clinosafflorite (cobalt diarsenide), (001) face, outermost layer As, subsurface As and Co
functional: r2SCAN
E_vac − EF: 5.0 eV

U2PN2(10-11) (P-3m1), film thickness 5.8 Å
functional: LDA
remark: doubtful
E_vac − EF: 2.6 eV

PdMn3(31-1) (Immm)
functional: r2SCAN
E_vac − EF: 4.4 eV

Ti3Rh2In3 (P-62m), (0001) surface, ending in half a plane of Ti over Rh2In3
functional: r2SCAN
E_vac − EF: 3.4 eV

TiSi2-type titanium digermanide(131)
functional: r2SCAN
E_vac − EF: 4.3 eV

BaPtGaSn2 (I4mm), (100) surface
functional: r2SCAN
E_vac − EF: 3.8 eV

Nb3P(101) (I-4), outermost layer half a layer of Nb, subsurface P
functional: r2SCAN
E_vac − EF: 3.8 eV

Ru2YGeSi(100) (I4mm), film thickness 8.3 Å
functional: HSE06
E_vac − EF: 4.4 eV

CuLuAs2(001) (P4/nmm), outermost layer half a layer of As, subsurface Lu
functional: r2SCAN
E_vac − EF: 5.1 eV

Ga2ZnY3(10-10) (P-3m1), film thickness 8.6 Å
functional: LDA
E_vac − EF: 3.6 eV

Cu2NiCo(11-20) (R3m), film thickness 3.7 Å
functional: HISS
remark: doubtful
E_vac − EF: 4.1 eV

Ni3PdFe(100) (P-1), film thickness 8.2 Å
functional: r2SCAN
E_vac − EF: 4.5 eV

GaIn2Mg3(010) (Cmmm), film thickness 13.6 Å
functional: r2SCAN
E_vac − EF: 3.9 eV

Zn3Pt2Ni2Ge(110) (P4/mmm), spin-restricted
functional: r2SCAN
E_vac − EF: 4.8 eV

IrTi2(001) (I4/mmm), outermost layer half a layer of Ir, subsurface Ti
functional: r2SCAN
E_vac − EF: 3.6 eV

Rh2Ga2Ge (P-3m1), (10-10) surface, 3.6 Å film
functional: PBEsol
remark: doubtful
E_vac − EF: 4.6 eV

SnAu(110) (P21/m), outermost layer SnAu, subsurface SnAu
functional: r2SCAN
E_vac − EF: 4.4 eV

Al2Co3B2(110) (Cmmm), outermost layer half a layer of Co, subsurface Co and B
functional: r2SCAN
E_vac − EF: 4.8 eV

TbMgCo4 (F-43m), (100) surface, ending in Mg over 2 Co
functional: r2SCAN
E_vac − EF: 3.8 eV

GaTi3C2(0001) (P63/mmc), outermost layer Ti, subsurface C
functional: r2SCAN
E_vac − EF: 4.7 eV

Cu2TlSe2(103) (I4/mmm)
functional: r2SCAN
E_vac − EF: 4.9 eV

GaIr3Mn4(112) (I-4m2)
functional: r2SCAN
E_vac − EF: 4.3 eV

In2Y6C(111) (Fm-3m), film thickness 16.8 Å
functional: PBEsol
E_vac − EF: 3.6 eV

SnZnCa(10-10) (P63mc), outermost layer half a layer of Ca, subsurface ZnSn
functional: r2SCAN
E_vac − EF: 2.3 eV